Calculations on β′-ZnCu with GGA-PBEsol yield a unit cell volume of 24.73 Å³ and a number of formula units Z of 1. With r²SCAN, we obtain for Zr7Co3 in P63mc a unit cell volume of 384.4 Å³ and a number of formula units Z of 2. With PBEsol+D3, we obtain for GaAlAsSb in Pmm2, no. 25 a unit cell volume of 103.1 Å³ and a number of formula units Z of 1. Calculations on Cr3S4 in R-3, no. 148 with mBEEF yield a unit cell volume (hexagonal axes, Z = 6) of 679.3 Å³. Calculations on TaNb6Au in Pm-3, no. 200 with BLYP yield a unit cell volume of 151.9 Å³, a number of formula units Z of 1 and a volume per atom of 18.99 Å³. Calculations on AlSi7 in I-42m, no. 121 with GGA-PBE yield a unit cell volume (Z = 2) of 338.9 Å³. With rVV10, we obtain for PbCl4 in I-42m, no. 121 a unit cell volume of 296.8 Å³ and a number of atoms in the cell of 10. Calculations on B2AsSb in P-4m2, no. 115 with RPBE+D3 yield a unit cell volume (4 atoms) of 64.29 Å³ and a volume per atom of 16.07 Å³. With GGA-PBEsol, we obtain for Rh2CuAl in Fm-3m, no. 225 a unit cell volume (Z = 4) of 205.4 Å³. With LDA, we obtain for karrooite (MgTi2O5) in Cmcm, no. 63 a unit cell volume of 352.3 Å³ and a number of formula units Z of 4. With GGA-PBEsol, we obtain for RhCuAl4 in I422, no. 97 a unit cell volume of 178.4 Å³ and a number of atoms in the cell of 12. Calculations on K3RbSeTe4 in Ima2, no. 46 with GGA-PBE yield a unit cell volume (36 atoms) of 1563 Å³. Calculations on Sc3Al in Pm-3m, no. 221 with r²SCAN yield a unit cell volume (4 atoms) of 87.56 Å³. With HSE, we obtain for NaCuP6O16 in C2/m a unit cell volume (48 atoms) of 588.0 Å³ and a volume per atom of 12.25 Å³. Calculations on K2AgRhF6 in Fm-3m with r²SCAN yield a unit cell volume (Z = 4) of 635.2 Å³ and a volume per atom of 15.88 Å³. Calculations on Sr2CoAsO6 in I4/m with GGA-PBEsol (remark: not the ground state) yield a unit cell volume (20 atoms) of 224.6 Å³.